Simulation summary

Crystal & Symmetry & System & Functional & Result \\
\hline
In$_2$Te & P$\bar{3}$m1 & - & DFT-r2SCAN & ρ (I ∥ a) at 300 K 36 μΩ cm; c-axis resistivity at 300 K 27 μΩ cm \\
C7H4BrNS & P2_1 & P = 4.5 GPa & G0W0+BSE & refractive index n at 589 nm with electron-hole interaction 2.166 \\